Simulation summary

r²SCAN gives CrB-type VB (-4.5% strain along [010], no Poisson relaxation) a nearest-neighbor distance averaged over all atoms of 1.993 Å, a shortest center-to-vertex distance in the V coordination polyhedron of 2.210 Å and a first-shell V bond distance (max.) of 2.216 Å.
r²SCAN predicts that PuSi₃ (Pm3̄m, no. 221) (remark: not the ground state) has a net spin moment of 1.17 μ_B/atom.